First-principles data

DFT (r2SCAN) gives ZnPt3Pd6 (P2_1/m) a states at the Fermi level of 1.38 per eV per atom.

DFT (r2SCAN) predicts that Sc5Ni2As (I4/mcm) has a quadrupole coupling size (As) of 34.4 MHz and a highest NQR line (As) of 17.2 MHz.

r2SCAN+rVV10 gives AlSnSe (R-3m) a width of hyperbolic range of 0.20 eV and a mean interband ε2 from 800 to 2500 nm of 3.3.

DFT (r2SCAN) gives Cu3RhPu2 (R-3m) (remark: One compound that might be among its lowest competing phases, Pu31Rh20 (space group I4/mcm, with 102 atoms in its primitive cell), went uncalculated, so the energy above the hull may be too low) an energy above hull of 7 meV/atom.

Boltzmann equation in r2SCAN, with Sn's mass set to 47.9 predicts that SnLuSbO6 (P312) (temperature: 300, mass of: Sn, mass: 47.9) has a share of the lattice thermal conductivity that is tunnelling between modes at 300 K by the Boltzmann equation in r2SCAN, with one element's mass changed of 1.00 %, a share of the heat-carrying phonons' scattering that is by four-phonon collisions at 300 K by the Boltzmann equation in r2SCAN, with one element's mass changed of 3.0 %, a free path beyond which half of the heat is carried at 300 K by the Boltzmann equation in r2SCAN, with one element's mass changed of 84.3 nm, a lattice thermal conductivity along a at 300 K by the Boltzmann equation in r2SCAN, with one element's mass changed of 13.97 W/(m K), a lattice thermal conductivity along b at 300 K by the Boltzmann equation in r2SCAN, with one element's mass changed of 13.97 W/(m K) and a lattice thermal conductivity along c at 300 K by the Boltzmann equation in r2SCAN, with one element's mass changed of 11.53 W/(m K).

hybrid DFT (HSE06) predicts that neutral sulfur on the selenium site (SSe) in Sn3HfS6Se2 (C2/m) (supercell size: 24 atoms, reference: pure elements) (remark: doubtful: it includes the strain energy of another functional's geometry) has a defect formation energy of -0.12 eV.

DFT (r2SCAN) predicts that ZnPd2Mg6 (P-3m1) has a width of hyperbolic range of 0.00 eV and a mean interband ε2 from 800 to 2500 nm of 37.

PET-OMat-S (machine-learned potential) gives InBAl2Sb4 (I-4) an energy of formation of 0.08 eV per atom.

DFT (r2SCAN) gives 4H-zinc monosulfide (10-10) (P6_3mc) (ZnS-terminated, with Zn2S2 beneath, from the bulk band edges) a surface electron affinity of 3.61 eV. Measurements on ZnS (zincblende, F-43m) find a surface electron affinity of 3.9 eV.

r2SCAN+U predicts that Sr2RhPuO6 (P21/c) has an other spins edge below the valence band top of 0.10 eV and an other spins edge above the conduction band bottom of 0.91 eV.

DFT (r2SCAN) predicts that In3RhLa3Ge2 (P-62m) has a mean Bader basin volume (La) of 23.4 Å³, a mean Bader basin volume (Rh) of 23.5 Å³, a mean Bader basin volume (In) of 23.6 Å³ and a mean Bader basin volume (Ge) of 28.4 Å³.

r2SCAN+rVV10 predicts that trigonal SiO2 (01-11) covered by cubic SrCl2 (110) has a shortest distance across of 2.09 Å.